DFT results

amorphous Se-Ga-As (30 at.% Ga and 21 at.% As, balance Se) / r²SCAN+rVV10 (remark: a learned potential made the glass) / vibrational entropy at 300 K 4.55 k_B per atom / zero-point energy 28.6 meV/atom
hauerite (MnS2) in Pa-3 / r²SCAN / isochoric heat capacity (50 K) 15.3 J/(mol K) / isochoric heat capacity (100 K) 39.6 J/(mol K) / isochoric heat capacity (200 K) 60.6 J/(mol K) / isochoric heat capacity (298 K) 67.5 J/(mol K) / isochoric heat capacity (600 K) 72.9 J/(mol K) / isochoric heat capacity (1000 K) 74.1 J/(mol K); vs observed: heat capacity = 70.1 J/(mol K) (298 K)
LaMgRhSn2 in P4/nmm, tetragonal / r²SCAN / energy above hull 0.0 meV/atom / cohesive energy 4.27 eV/atom / states at Fermi level 0.42 per eV per atom / unenhanced Sommerfeld coefficient 4.90 mJ/(mol K²) / density 6.90 g/cm³ / formation energy with spin-orbit coupling -0.746 eV/atom
YSc2ZrN4 in R3m, rhombohedral / r²SCAN / energy above hull 38 meV/atom / cohesive energy 6.69 eV/atom / states at Fermi level 0.15 per eV per atom / unenhanced Sommerfeld coefficient 2.80 mJ/(mol K²) / density 5.50 g/cm³